With HSE06, we obtain for Ce(SO4)(OH) [P21/c] a calculated electronic band gap of 4.63 eV.
With r2SCAN, we obtain for Ga2Al [P4/mmm] a reflectivity (450 nm) of 74 %, a reflectivity (550 nm) of 82 %, a reflectivity (633 nm) of 86 % and a reflectivity (650 nm) of 86 %.